Computed values

Formula, Space group, System, Functional, Result
Mg2Cd5In5, C2/m, -, DFT (r2SCAN), electron-phonon resistivity at 300 K along the direction of highest conductivity 11.63 micro-ohm cm
α-V3S, -, -, DFT (r2SCAN), electron-phonon resistivity at 300 K along the direction of highest conductivity 126.85 micro-ohm cm
Ti4In2B2C, R-3m, spin-orbit: if heavy, DFT (r2SCAN), "electron-phonon resistivity at 300 K along the direction of highest conductivity 10.81 micro-ohm cm; electrical resistivity anisotropy ratio (max/min) 4.92; r2SCAN Ziman electron-phonon resistivity at 77 K, SOC-corrected where applicable 1.35 micro-ohm cm; phonon-limited TCR at 300 K (r2SCAN, including any SOC correction) 0.421 % per K; τ_Drude (300 K, r2SCAN, SOC-corrected where applicable) 25.0 fs; Drude plasma frequency from r2SCAN, SOC-corrected where applicable 3.65 eV"